formula & space group & method & result \\
\hline
FrGdPo$_{2}$ & R-3m & r2SCAN+rVV10 & 5d-projected electron count per Gd site in the occupied bands 1.8; occupied Gd 5d band center relative to the valence band maximum -2.05 eV; 4f-projected electron count per Gd site in the occupied bands 7.1; occupied Gd 4f band center relative to the valence band maximum -5.41 eV; 6p-projected electron count per Po site in the occupied bands 4.8; occupied Po 6p band center relative to the valence band maximum -1.59 eV \\
C$_{6}$H$_{18}$F$_{4}$GeP$_{2}$ & P2$_{1}$/c & r2SCAN+rVV10 & 3p-projected electron count per P site in the occupied bands 2.6; occupied P 3p band center relative to the valence band maximum -3.27 eV; 1s-projected electron count per H site in the occupied bands 0.7; occupied H 1s band center relative to the valence band maximum -4.89 eV; 2p-projected electron count per F site in the occupied bands 5.6; occupied F 2p band center relative to the valence band maximum -2.42 eV \\
Ba$_{5}$Re$_{3}$O$_{15}$(NO$_{3}$) & P6$_{3}$cm & r2SCAN meta-GGA & 5p-projected electron count per Ba site in the occupied bands 5.9; occupied Ba 5p band center relative to the valence band maximum -10.44 eV; 5d-projected electron count per Re site in the occupied bands 3.8; occupied Re 5d band center relative to the valence band maximum -4.86 eV; 2p-projected electron count per N site in the occupied bands 1.8; occupied N 2p band center relative to the valence band maximum -8.87 eV \\
CsK$_{2}$BS$_{3}$ & Pmmn & r2SCAN+rVV10 & 5p-projected electron count per Cs site in the occupied bands 6.0; occupied Cs 5p band center relative to the valence band maximum -8.37 eV; 3p-projected electron count per K site in the occupied bands 6.0; occupied K 3p band center relative to the valence band maximum -13.48 eV; 2p-projected electron count per B site in the occupied bands 2.3; 3p-projected electron count per S site in the occupied bands 4.9 \\
LaAu$_{4}$Ga intermetallic & Cmcm & r2SCAN meta-GGA & 5d-projected electron count per La site in the occupied bands 2.2; lanthanum 5d band centre (filled states only, Fermi level at zero) -3.12 eV; 4f-projected electron count per La site in the occupied bands 0.2; lanthanum 4f band centre (filled states only, Fermi level at zero) -2.60 eV; 5d-projected electron count per Au site in the occupied bands 9.6; gold 5d band centre (filled states only, Fermi level at zero) -4.63 eV \\
Mo$_{3}$Fe intermetallic & Cmmm & r2SCAN meta-GGA & 4d-projected electron count per Mo site in the occupied bands 5.2; molybdenum 4d band centre (filled states only, Fermi level at zero) -2.91 eV; 3d-projected electron count per Fe site in the occupied bands 6.6; iron 3d band centre (filled states only, Fermi level at zero) -2.81 eV \\
La(OH)$_{2}$F & P2$_{1}$/m & r2SCAN meta-GGA & 5d-projected electron count per La site in the occupied bands 1.0; occupied La 5d band center relative to the valence band maximum -2.56 eV; 4f-projected electron count per La site in the occupied bands 0.2; occupied La 4f band center relative to the valence band maximum -1.71 eV; 2p-projected electron count per O site in the occupied bands 4.9; occupied O 2p band center relative to the valence band maximum -1.91 eV \\
CuSe2Br & P21/c & r2SCAN+rVV10 & 3d-projected electron count per Cu site in the occupied bands 9.7; occupied Cu 3d band center relative to the valence band maximum -1.60 eV; 4p-projected electron count per Se site in the occupied bands 4.1; 4p-projected electron count per Br site in the occupied bands 5.6; occupied Br 4p band center relative to the valence band maximum -2.75 eV \\
francium americium oxide Fr$_{2}$AmO$_{3}$ & Cmc2$_{1}$ & r2SCAN meta-GGA & 6d-projected electron count per Am site in the occupied bands 1.6; occupied Am 6d band center relative to the valence band maximum -3.03 eV; 5f-projected electron count per Am site in the occupied bands 5.9; occupied Am 5f band center relative to the valence band maximum -1.27 eV; 2p-projected electron count per O site in the occupied bands 4.9; occupied O 2p band center relative to the valence band maximum -2.37 eV \\
yttrium iron rhodium boride Y$_{2}$FeRh$_{4}$B$_{4}$ & Fmmm & r2SCAN meta-GGA & 2p-projected electron count per B site in the occupied bands 2.4; boron 2p band centre (filled states only, Fermi level at zero) -4.02 eV \\
Sn(AsO$_{4}$)F & Pnma & r2SCAN meta-GGA & 5s-projected electron count per Sn site in the occupied bands 0.6; occupied Sn 5s band center relative to the valence band maximum -7.43 eV; 5p-projected electron count per Sn site in the occupied bands 0.8; occupied Sn 5p band center relative to the valence band maximum -4.73 eV; 4s-projected electron count per As site in the occupied bands 0.5; occupied As 4s band center relative to the valence band maximum -8.52 eV \\
scandium palladium antimonide ScPd$_{7}$Sb$_{2}$ & I4/mmm & r2SCAN meta-GGA & 3d-projected electron count per Sc site in the occupied bands 1.7; scandium 3d band centre (filled states only, Fermi level at zero) -2.77 eV; 4d-projected electron count per Pd site in the occupied bands 9.3; palladium 4d band centre (filled states only, Fermi level at zero) -3.20 eV; 5s-projected electron count per Sb site in the occupied bands 1.6; antimony 5s band centre (filled states only, Fermi level at zero) -10.19 eV \\
Lu$_{3}$Ru$_{2}$Cu intermetallic & P4/mmm & r2SCAN meta-GGA & 3d-projected electron count per Cu site in the occupied bands 9.7; copper 3d band centre (filled states only, Fermi level at zero) -3.36 eV \\
ThNi$_{5}$ intermetallic & P6/mmm & r2SCAN meta-GGA & 6d-projected electron count per Th site in the occupied bands 3.1; thorium 6d band centre (filled states only, Fermi level at zero) -3.19 eV; 5f-projected electron count per Th site in the occupied bands 0.7; thorium 5f band centre (filled states only, Fermi level at zero) -2.01 eV; 3d-projected electron count per Ni site in the occupied bands 8.8; nickel 3d band centre (filled states only, Fermi level at zero) -2.03 eV \\
TiMnCo$_{2}$Ir$_{2}$Ga$_{2}$ & P-4m2 & r2SCAN meta-GGA & 3d-projected electron count per Ti site in the occupied bands 2.9; titanium 3d band centre (filled states only, Fermi level at zero) -2.73 eV; 3d-projected electron count per Mn site in the occupied bands 5.6; manganese 3d band centre (filled states only, Fermi level at zero) -2.54 eV; 3d-projected electron count per Co site in the occupied bands 7.9; cobalt 3d band centre (filled states only, Fermi level at zero) -1.89 eV \\
scandium hafnium platinum germanide Sc$_{2}$HfPt$_{3}$Ge$_{3}$ & Amm2 & r2SCAN meta-GGA & 4s-projected electron count per Ge site in the occupied bands 1.4; germanium 4s band centre (filled states only, Fermi level at zero) -9.72 eV; 4p-projected electron count per Ge site in the occupied bands 3.2; germanium 4p band centre (filled states only, Fermi level at zero) -3.90 eV \\
Ca3Co3N5 & P-1 & r2SCAN meta-GGA & 3d-projected electron count per Co site in the occupied bands 7.3; cobalt 3d band centre (filled states only, Fermi level at zero) -3.57 eV; 2p-projected electron count per N site in the occupied bands 4.5; nitrogen 2p band centre (filled states only, Fermi level at zero) -4.07 eV \\
ZrVMo & Imma & r2SCAN meta-GGA & 4d-projected electron count per Zr site in the occupied bands 3.0; zirconium 4d band centre (filled states only, Fermi level at zero) -1.36 eV; 3d-projected electron count per V site in the occupied bands 3.8; vanadium 3d band centre (filled states only, Fermi level at zero) -1.23 eV; 4d-projected electron count per Mo site in the occupied bands 5.4; molybdenum 4d band centre (filled states only, Fermi level at zero) -1.92 eV \\
C$_{13}$H$_{16}$ClCuN$_{3}$O$_{3}$ & P-1 & r2SCAN+rVV10 & 2p-projected electron count per C site in the occupied bands 2.7; occupied C 2p band center relative to the valence band maximum -5.17 eV; 2p-projected electron count per O site in the occupied bands 4.8; occupied O 2p band center relative to the valence band maximum -3.80 eV; 3p-projected electron count per Cl site in the occupied bands 5.7; occupied Cl 3p band center relative to the valence band maximum -1.45 eV \\
LaV(PO$_{4}$)$_{2}$ & C2 & r2SCAN+U & 5d-projected electron count per La site in the occupied bands 1.0; occupied La 5d band center relative to the valence band maximum -4.97 eV; 4f-projected electron count per La site in the occupied bands 0.2; occupied La 4f band center relative to the valence band maximum -3.77 eV; 3d-projected electron count per V site in the occupied bands 3.1; occupied V 3d band center relative to the valence band maximum -2.26 eV \\
lanthanum gold oxide LaAuO$_{3}$ & P2$_{1}$/m & r2SCAN meta-GGA & 2p-projected electron count per O site in the occupied bands 4.8; occupied O 2p band center relative to the valence band maximum -2.59 eV \\
C$_{17}$H$_{13}$CuIN$_{3}$S & P-1 & r2SCAN+rVV10 & 2p-projected electron count per N site in the occupied bands 3.1; occupied N 2p band center relative to the valence band maximum -6.06 eV; 1s-projected electron count per H site in the occupied bands 0.6; occupied H 1s band center relative to the valence band maximum -7.17 eV; 3d-projected electron count per Cu site in the occupied bands 9.7; occupied Cu 3d band center relative to the valence band maximum -1.13 eV \\
potassium rhodium cadmium hydride KRhCdH$_{6}$ & P312 & r2SCAN meta-GGA & 1s-projected electron count per H site in the occupied bands 1.3; occupied H 1s band center relative to the valence band maximum -2.75 eV \\
TlOs(SO$_{4}$)$_{2}$ & C2/m & r2SCAN meta-GGA & 3p-projected electron count per S site in the occupied bands 1.2; occupied S 3p band center relative to the valence band maximum -8.92 eV; 2p-projected electron count per O site in the occupied bands 4.6; occupied O 2p band center relative to the valence band maximum -5.62 eV \\
platinum aluminum germanide Pt$_{6}$AlGe & P4/mmm & r2SCAN meta-GGA & 4p-projected electron count per Ge site in the occupied bands 2.5; germanium 4p band centre (filled states only, Fermi level at zero) -5.46 eV \\
potassium europium chloride KEu$_{2}$Cl$_{6}$ & P-31m & r2SCAN+rVV10 & 3p-projected electron count per K site in the occupied bands 6.0; potassium 3p band centre (filled states only, Fermi level at zero) -12.90 eV; 5d-projected electron count per Eu site in the occupied bands 1.4; 4f-projected electron count per Eu site in the occupied bands 6.5; europium 4f band centre (filled states only, Fermi level at zero) -0.71 eV; 3p-projected electron count per Cl site in the occupied bands 5.5 \\
Nb$_{2}$Ru$_{5}$B$_{2}$Sb & P4/mbm & r2SCAN meta-GGA & 4d-projected electron count per Nb site in the occupied bands 3.9; niobium 4d band centre (filled states only, Fermi level at zero) -2.95 eV; 4d-projected electron count per Ru site in the occupied bands 7.3; ruthenium 4d band centre (filled states only, Fermi level at zero) -3.28 eV; 2p-projected electron count per B site in the occupied bands 2.4; boron 2p band centre (filled states only, Fermi level at zero) -4.73 eV \\
YbPtGa intermetallic & Pnma & r2SCAN meta-GGA & 5d-projected electron count per Yb site in the occupied bands 1.9; ytterbium 5d band centre (filled states only, Fermi level at zero) -3.59 eV; 4f-projected electron count per Yb site in the occupied bands 13.7; ytterbium 4f band centre (filled states only, Fermi level at zero) -0.35 eV; 5d-projected electron count per Pt site in the occupied bands 9.0; platinum 5d band centre (filled states only, Fermi level at zero) -3.60 eV \\
ordered Ba$_{0.5}$Sr$_{0.5}$RhIn$_{2}$ & Amm2 & r2SCAN meta-GGA & 5p-projected electron count per Ba site in the occupied bands 5.9; barium 5p band centre (filled states only, Fermi level at zero) -13.55 eV; 4d-projected electron count per Rh site in the occupied bands 8.6; rhodium 4d band centre (filled states only, Fermi level at zero) -1.95 eV; 5s-projected electron count per In site in the occupied bands 1.2; indium 5s band centre (filled states only, Fermi level at zero) -5.63 eV \\
ordered Rb$_{0.5}$Na$_{0.5}$AgBr$_{2}$ & I222 & r2SCAN+rVV10 & 4p-projected electron count per Rb site in the occupied bands 6.0; occupied Rb 4p band center relative to the valence band maximum -10.30 eV; 4d-projected electron count per Ag site in the occupied bands 9.9; occupied Ag 4d band center relative to the valence band maximum -3.14 eV; 4p-projected electron count per Br site in the occupied bands 5.6; occupied Br 4p band center relative to the valence band maximum -2.59 eV \\
ScPd$_{12}$Sn$_{3}$ intermetallic & P4/mmm & r2SCAN meta-GGA & 3d-projected electron count per Sc site in the occupied bands 1.7; scandium 3d band centre (filled states only, Fermi level at zero) -2.52 eV; 4d-projected electron count per Pd site in the occupied bands 9.4; palladium 4d band centre (filled states only, Fermi level at zero) -2.75 eV; 5s-projected electron count per Sn site in the occupied bands 1.4; tin 5s band centre (filled states only, Fermi level at zero) -7.55 eV \\
TiMnRuIr & F-43m & r2SCAN meta-GGA & 5d-projected electron count per Ir site in the occupied bands 8.0; iridium 5d band centre (filled states only, Fermi level at zero) -3.35 eV \\